According to PBEsol, cubic TaHf$_{3}$CN$_{3}$ (space group Pm$\bar{3}$m) has a lowest optical phonon at the zone centre (negative if imaginary) of 131.2 cm⁻¹, a mean linear thermal expansion coefficient at 300 K of 6.886 10⁻⁶/K, a mean Grüneisen parameter at 300 K of 2.136, a heat capacity at constant pressure at 300 K of 159.04 J/(mol K) and an entropy at 298.15 K of 184.40 J/(mol K).
According to r2SCAN, tetragonal BeGeSb$_{2}$ (space group I$\bar{4}$2d) has a lowest optical phonon at the zone centre (negative if imaginary) of 72.95 cm⁻¹, a mean linear thermal expansion coefficient at 300 K of 6.136 10⁻⁶/K, a mean Grüneisen parameter at 300 K of 0.746, a heat capacity at constant pressure at 300 K of 88.44 J/(mol K) and an entropy at 298.15 K of 125.36 J/(mol K).
According to PET-OMAD-S (machine-learned potential), trigonal Mg$_{2}$CaPAs (space group P3m1) has a lowest optical phonon at the zone centre (negative if imaginary) of 133.5 cm⁻¹, a mean linear thermal expansion coefficient at 300 K of 14.56 10⁻⁶/K, a thermal expansion coefficient across the c axis at 300 K of 11.57 10⁻⁶/K, a thermal expansion coefficient along the c axis at 300 K of 20.55 10⁻⁶/K, a mean Grüneisen parameter at 300 K of 1.337 and a heat capacity at constant pressure at 300 K of 116.25 J/(mol K).
At the PET-OMAD-S (machine-learned potential) level, monoclinic Cs$_{2}$Te$_{5}$ (space group C2/m) shows a lowest optical phonon at the zone centre (negative if imaginary) of 44.77 cm⁻¹, a mean linear thermal expansion coefficient at 300 K of 32.54 10⁻⁶/K, a mean Grüneisen parameter at 300 K of 1.553, a heat capacity at constant pressure at 300 K of 180.32 J/(mol K) and an entropy at 298.15 K of 375.27 J/(mol K).
At the r2SCAN level, orthorhombic NiIr$_{2}$ (space group Immm) shows a lowest optical phonon at the zone centre (negative if imaginary) of 149.5 cm⁻¹, a mean linear thermal expansion coefficient at 300 K of 7.337 10⁻⁶/K, a mean Grüneisen parameter at 300 K of 2.339, a heat capacity at constant pressure at 300 K of 74.25 J/(mol K) and an entropy at 298.15 K of 100.38 J/(mol K).
According to r2SCAN, monoclinic GaNbO$_{4}$ (gallium niobate) (space group C2/m) has a lowest optical phonon at the zone centre (negative if imaginary) of 110.8 cm⁻¹, a mean linear thermal expansion coefficient at 300 K of 3.367 10⁻⁶/K, a mean Grüneisen parameter at 300 K of 0.773, a heat capacity at constant pressure at 300 K of 111.36 J/(mol K) and an entropy at 298.15 K of 106.08 J/(mol K).
At the PET-OMAD-S (machine-learned potential) level, tetragonal MgGa$_{2}$Se$_{4}$ (magnesium gallium selenide) (space group P$\bar{4}$2m) shows a lowest optical phonon at the zone centre (negative if imaginary) of 73.20 cm⁻¹, a mean linear thermal expansion coefficient at 300 K of 9.209 10⁻⁶/K, a mean Grüneisen parameter at 300 K of 0.690, a heat capacity at constant pressure at 300 K of 164.85 J/(mol K) and an entropy at 298.15 K of 251.86 J/(mol K).
According to PBEsol, trigonal GaB$_{2}$NSb$_{2}$ (space group P3m1) has a lowest optical phonon at the zone centre (negative if imaginary) of 69.13 cm⁻¹, a mean linear thermal expansion coefficient at 300 K of 7.324 10⁻⁶/K, a thermal expansion coefficient across the c axis at 300 K of 8.641 10⁻⁶/K, a thermal expansion coefficient along the c axis at 300 K of 4.690 10⁻⁶/K, a mean Grüneisen parameter at 300 K of 1.154 and a heat capacity at constant pressure at 300 K of 115.74 J/(mol K).